Compound & Space group & System & Method & Incompressibility [GPa] \\
\hline
Nb3AlB8 (niobium aluminum boride) & P6/mmm & - & r²SCAN & 255 \\
BaSc2Ni9 intermetallic & R-3m & - & r²SCAN & 133 \\
NaLiNb2Te4 (sodium lithium niobium telluride) & P-3m1 & on the lattice of NaLiNb2Se4 & GGA-PBEsol & 137 \\
LaMgPt2P2 (lanthanum magnesium platinum phosphide) & P-3m1 & - & r²SCAN & 114 \\
Ni3B (nickel boride) & P21/m & - & r²SCAN & 232 \\
Ga2TeSe & P-6m2 & - & rVV10 & 29 \\
KCuVF7 & C2/c & - & r2SCAN+U & 40 \\
O3-NaScO2 & - & - & r²SCAN & 115 \\